Calculations on Mg₂Ga₂Te₂S₃ [P3̄m1, no. 164] with r2SCAN+rVV10 yield a hole mass (in the ab plane) of 0.47 m_e and a hole mass (along c) of 7.2 m_e.
With r²SCAN, we obtain for PbGaSbO₆ [P3̄1c, no. 163] a hole mass (in the ab plane) of 18 m_e and a hole mass (along c) of 2.4 m_e.
Calculations on BaCuCr₂O₈ [P1̄, no. 2] with r²SCAN yield a hole mass (at 11° from the normal to the ac plane) of 1.8 m_e and a hole mass (at 9° from a) of 9.3 m_e.
Calculations on Tl₂PbSiTe₄ [I4̄2m, no. 121] with r2SCAN+rVV10 yield a hole mass (in the ab plane) of 1.0 m_e and a hole mass (along c) of 0.45 m_e.
With r2SCAN+U+rVV10, we obtain for K₃CaMn₂Br₉ [P3̄m1, no. 164] a hole mass (in the ab plane) of 2.3 m_e and a hole mass (along c) of 8.6 m_e.
With r²SCAN, we obtain for BaAg₂CrS₄ [I222, no. 23] a hole mass (along a) of 0.43 m_e, a hole mass (along c) of 0.56 m_e and a hole mass (along b) of 0.66 m_e.
With r²SCAN, we obtain for Sr₃ZnGe₂O₈ [P3̄m1, no. 164] a hole mass (in the ab plane) of 1.6 m_e and a hole mass (along c) of 3.3 m_e.
With r2SCAN+U+rVV10, we obtain for MnGa₂Br₄Cl₄ [C2/m, no. 12] a hole mass (along b) of 2.2 m_e and a hole mass (at 16° from [10−1]) of 6.0 m_e.
Calculations on C₁₀H₉NO₂Se [P1̄, no. 2] with r2SCAN+rVV10 yield a hole mass (at 12° from a) of 2.6 m_e, a hole mass (at 11° from [01−1]) of 5.3 m_e and a hole mass (at 21° from [011]) of 23 m_e.
Calculations on C24H18N6O2 [P-1] with r2SCAN+rVV10 yield a hole mass (at 21° from [1−10]) of 1.9 m_e, a hole mass (at 29° from [111]) of 5.1 m_e and a hole mass (at 8° from [11−1]) of 11 m_e.
With r2SCAN+rVV10, we obtain for ordered SnSe₁.₅S₀.₅ [Pmn2₁, no. 31] a hole mass (along a) of 0.58 m_e, a hole mass (along c) of 2.0 m_e and a hole mass (along b) of 3.1 m_e.
Calculations on Hg3VS2F6 [C2/m] with r2SCAN+U+rVV10 yield a hole mass (along b) of 2.2 m_e and a hole mass (at 22° from [101]) of 7.3 m_e.
Calculations on Ca₃PbTi₄O₁₂ [Pm, no. 6] with r²SCAN yield a hole mass (at 7° from the normal to the ab plane) of 0.90 m_e, a hole mass (at 7° from a) of 3.7 m_e and a hole mass (along b) of 7.1 m_e.
Calculations on Zn₂MnO₄ [P4₃22, no. 95] with r2SCAN+U yield a hole mass (in the ab plane) of 1.6 m_e and a hole mass (along c) of 37 m_e.
With r2SCAN+U, we obtain for bismuth cobaltate (BiCoO₃) [Pnma, no. 62] a hole mass (along b) of 0.81 m_e, a hole mass (along c) of 2.2 m_e and a hole mass (along a) of 2.9 m_e.
Calculations on AgCuPO₄ [I4̄, no. 82] with r²SCAN yield a hole mass (in the ab plane) of 4.5 m_e and a hole mass (along c) of 11 m_e.
With r²SCAN, we obtain for MgGaF₅ [P2₁2₁2₁, no. 19] a hole mass (along c) of 17 m_e, a hole mass (along a) of 21 m_e and a hole mass (along b) of 27 m_e.
With r²SCAN, we obtain for Ag₅AuF₆ [C2/m, no. 12] a hole mass (at 5° from [10−1]) of 1.4 m_e, a hole mass (along b) of 1.5 m_e and a hole mass (at 2° from [101]) of 5.9 m_e.
Calculations on SrCa₂As₂ [P3̄m1, no. 164] with r2SCAN+rVV10 yield a hole mass (in the ab plane) of 2.8 m_e and a hole mass (along c) of 0.39 m_e.
Calculations on Ba₂(H₂PO₃)₂(C₂O₄) [C2/c, no. 15] with r2SCAN+rVV10 yield a hole mass (along c) of 2.7 m_e, a hole mass (normal to the bc plane) of 31 m_e and a hole mass (along b) of 38 m_e.
Calculations on C₁₂H₁₂CrO₆ [R3c, no. 161] with r2SCAN+rVV10 yield a hole mass (along c) of 30 m_e.
Calculations on NaCuInBr₆ [C2, no. 5] with r2SCAN+rVV10 yield a hole mass (along b) of 2.8 m_e, a hole mass (along [10−1]) of 11 m_e and a hole mass (along [101]) of 42 m_e.
Calculations on PaPuO₆ [I4/m, no. 87] with r²SCAN yield a hole mass (in the ab plane) of 1.9 m_e and a hole mass (along c) of 0.46 m_e.
Calculations on LaInSe₂ [Amm2, no. 38] with r2SCAN+rVV10 yield a hole mass (along a) of 0.22 m_e, a hole mass (along b) of 0.37 m_e and a hole mass (along c) of 1.1 m_e.